DFT results

HSE06 + SOC predicts that electron transport in SrZn2O3 [Immm, no. 71] has a maximum power factor per unit relaxation time (PF/τ) at 300 K of 2.3 ×10¹⁰ W/(m K² s), a maximum power factor per unit relaxation time (PF/τ) at 600 K of 6.3 ×10¹⁰ W/(m K² s) and a maximum power factor per unit relaxation time (PF/τ) at 900 K of 11 ×10¹⁰ W/(m K² s).
DFT-r2SCAN predicts that TeO2 (tellurium dioxide) [C2, no. 5] has an effective mass of electrons at an angle of 9° to the normal of the ab plane of 0.36 m_e, an electron effective mass in a direction tilted 9 degrees from the a axis of 2.8 m_e and a b-axis electron effective mass of 2.9 m_e.
DFT-r2SCAN predicts that Ti11Au4Zn9 [Cmmm, no. 65] has a density of states at the Fermi energy including spin-orbit interaction of 0.49 per eV per atom.
r2SCAN+rVV10 predicts that hexagonal CdS (10-10) deposited on CrI3 (0001) has a work of separation W_sep of 0.26 J m⁻², a shortest interatomic distance across the interface of 3.61 Å and an interfacial dipole of 0.40 eV.
DFT-r2SCAN predicts that La2Ag3 [Fdd2, no. 43] has an absorption cross section per unit volume of a small sphere in water from 400 to 700 nm of 27 μm²/μm³ and an absorption cross section per unit volume of a small sphere in water from 700 to 1350 nm of 4.6 μm²/μm³.
r2SCAN+U gives NiCoFeO4 [Imma, no. 74] (evaluated at temperature T = 300 K) a κ_ph of 39 W m⁻¹ K⁻¹, a κ_lat without phonon-isotope scattering of 40 W m⁻¹ K⁻¹, a lattice thermal conductivity at a crystallite size of 100 nm of 16 W m⁻¹ K⁻¹, a phonon thermal diffusivity of 13 mm²/s, a C_V/V of 3.10 MJ/(m³ K) and a heat-capacity-weighted anharmonic linewidth (% of frequency) of 0.57.
DFT-r2SCAN predicts that Cu3Rh3Se8 [R-3m, no. 166] has a reflectance at 450 nm of 51 %, a reflectance at 550 nm of 44 %, a reflectance at 633 nm of 42 % and a reflectance at 650 nm of 42 %.
r2SCAN + SOC predicts that electron transport in AlN (aluminum nitride) has a maximum power factor per unit relaxation time (PF/τ) for Seebeck magnitudes ≥ 100 μV/K at 900 K of 12 ×10¹⁰ W/(m K² s).